First-principles data

1. ZrSiC2 (P3m1), -1.5% biaxial strain in the (0001) plane: rVV10 calculated electronic band gap 0.22 eV
2. Ag3 Zr1 (Pmmn): r2SCAN L* 78, a* (CIELAB colour) 0.00, b* value 8, chroma C* 8
3. Bi29 In31 O1 (Cm): r2SCAN+rVV10 ρ 8.72 g/cm³, E_hull (compound itself excluded from the hull) 43 meV per atom, cohesive energy per atom 2.65 eV/atom, total density of states (TDOS) at E_F 0.26 per eV per atom
4. orthorhombic BeSiN2, Si self-interstitial (Si_{i}), at the chemical potential limit most favorable to the defect: r2SCAN with HSE06 band edges (remark: further charges may be stable) defect formation energy of the -2 charge state for E_F at the valence band edge 22.65 eV
5. Al1 As2 In2 Sb1 (I-4m2), at 4.5 GPa: PBEsol softest optical mode frequency at q = 0 (negative if unstable) 29.16 cm^-1, average κ_L at 300 K 5.183 W m-1 K-1, κ_ph(300 K) perpendicular to the c axis 6.214 W m-1 K-1, Tr(κ_L)/3 at 300 K with zero isotopic mass variance 5.190 W m-1 K-1
6. C3H5LiO2 (P2_1/c): r2SCAN+rVV10 ω_max 3113 cm^-1, centroid of the phonon DOS 1099 cm^-1, Debye characteristic temperature from the first moment of the phonon spectrum 2108 K, max. phononic bandgap width 1357 cm^-1, ZPVE 204.4 meV per atom, c_v at 298 K 1.40 J/(g K)
7. Ce1 Fe1 N1 Si1 (P4/nmm): r2SCAN reflectivity (450 nm) 39 %, reflectivity (550 nm) 41 %, reflectivity (633 nm) 46 %, reflectivity (650 nm) 46 %
8. Ba2 K3 O6 Pu1 (C2/m): r2SCAN+U ΔE_f -2.55 eV/atom
9. Ni2 Se3 (R-3m), in the Pd2Se3 lattice: PBEsol+DMFT largest lasting magnetic moment of any d shell in the paramagnetic regime 0.107 μ_B, highest instantaneous on-site magnetic moment of the d electrons 1.092 μ_B, mass enhancement factor 1.247
10. Al6 Cu1 Ga12 (R-3): r2SCAN reflectivity (450 nm) 80 %, reflectivity (550 nm) 80 %, reflectivity (633 nm) 81 %, reflectivity (650 nm) 82 %
11. TaNb3N (P2/m): r2SCAN width of the photon-energy range with hyperbolic dispersion 0.00 eV, mean imaginary dielectric constant ε₂ due to interband transitions at wavelengths of 800 to 2500 nm 44
12. Ba1 O5 Se2 (P2_1/c), conduction-band electrons: HSE06+SOC maximum PF/τ at 300 K 13 ×10¹⁰ W/(m K² s), maximum PF/τ at 600 K 24 ×10¹⁰ W/(m K² s), maximum PF/τ at 900 K 31 ×10¹⁰ W/(m K² s)
13. Ba2ZnSi2O7 (C2/c): HSE06+D3 calculated electronic band gap 6.07 eV
14. Au4In3Sn (Pmm2), 119Sn Mössbauer spectrum: r2SCAN isomer shift at Sn nuclei (CaSnO3 or SnO2 standard) 2.46 mm/s, tin quadrupole splitting Δ -0.45 mm/s, electric field gradient V_zz at Sn 4.72 ×10²¹ V/m², asymmetry parameter η of the Sn EFG tensor 0.96
15. Nb1 Ti2 Zn3 (P4/mmm): r2SCAN density of states at the Fermi level 0.48 per eV per atom
16. Ni1 Rh4 Sb3 Sr2 (P-4m2), neutral Sr-on-Rh antisite (Sr_{Rh}) (site 3 of 3), simulation box of 30 atoms: PBEsol (remark: doubtful) total spin magnetic moment of the cell 0.000 μ_B
17. BaCu2O2(101) deposited on Ba2ZnO3(001): r2SCAN+rVV10 with HSE06 band edges band offset VBM(film) − VBM(substrate) 1.00 eV, band offset CBM(film) − CBM(substrate) -0.885 eV
18. Ba3 O9 Sc4 (R-3), at 300 kelvin: r2SCAN third-order anharmonic force in classically sampled thermal configurations as a percent of the harmonic force 13, percent 4-phonon contribution to τ⁻¹ of heat-carrying phonons 13, off-diagonal contribution to lattice thermal conductivity in percent 26
19. (101) Ag2 Cu1 Se4 Sn1 surface (I-4), Se termination above Cu, Se and Sn and, on the other side, Ag termination above Se: r2SCAN+rVV10 γ_avg 0.47 J/m^2, average isotropic surface stress (positive = tensile) 0.1 N/m
20. Au4 Hf1 (I4/m), -0.5% axial strain in the [001] direction: PBEsol softest optical mode frequency at q = 0 (negative if unstable) 78.27 cm^-1
21. At3 Ge1 Rb1 (P2_1/m): r2SCAN+rVV10 calculated E_g^dir 2.17 eV, calculated band gap in the presence of spin-orbit coupling 1.56 eV, calculated lowest direct bandgap including spin-orbit interaction 1.62 eV
22. (10-1) C2 Nb2 Ti1 surface (C2/c): the study of adsorption in HSE06+D4 (starting from r2SCAN's structures) energy change on oxygen adsorption using the HSE06 hybrid functional with Grimme's D4 dispersion -2.93 eV
23. Cu3 Y2 Zn1 (Cm): r2SCAN worst-axis ρ_0λ 20.1 ×10⁻¹⁶ Ω m²
24. Ca1 Ru2 Sb3 (Cmcm): r2SCAN ΔE_f -0.40 eV/atom
25. SrCu2SeS (Cmcm): r2SCAN imaginary part of the interband dielectric function at 0.5 eV 5.2, imaginary part of the interband dielectric function at 0.75 eV 4.8, imaginary part of the interband dielectric function at 1 eV 4.1, imaginary part of the interband dielectric function at 1.25 eV 4.1, imaginary part of the interband dielectric function at 1.5 eV 6.7, imaginary part of the interband dielectric function at 2 eV 9.7
26. Ba1 Mn2 O7 Si2 (C2/c): HSE06 high-frequency dielectric constant ε_∞ 2.95, refr. index 1.72, birefringence magnitude 0.029, normal-incidence reflectivity from ε_∞ 0.070, electronic polarizability α_e 15.6 Å³ per formula unit
27. Ir1 Ni8 Y3 (R-3m): r2SCAN density of states at the Fermi level 0.75 per eV per atom
28. Au3 Ga6 Sr2 (P31m), neutral Au self-interstitial (Au_{i}), simulation box of 33 atoms: r2SCAN largest displacement magnitude among host-lattice atoms 0.571 angstrom
29. NaBeNi4Al6O18 (P21/m), double counting: following, kelvin: 600: r2SCAN+DMFT at 600 K proportion of states on the magnetic ions at the poorer edge of the DMFT band gap, defined as 0 if the gap is absent or set by a broad band 0.00 %
30. Ag1 Br4 Fe1 Tl1 (I-4): r2SCAN+U+rVV10 valence band edge splitting ΔE_v between spin channels 0.06 eV, spin splitting between the conduction band edges 1.11 eV
31. Cd1 O5 Sr4 (R-3m): r2SCAN+U, scaled to measurement Mn²⁺ luminescence energy from r2SCAN+U 1.86 eV
32. C1 In1 Yb3 (Pm-3m), -0.5% axial strain in the [111] direction: r2SCAN a-axis length 4.973 angstrom, ρ 8.720 g/cm³, average nearest-neighbor distance ⟨d_NN⟩ 2.691 angstrom, shortest Yb nearest-neighbour distance 2.487 angstrom, d_max from Yb to its first coordination shell 2.487 angstrom, average lateral strain 0.139 %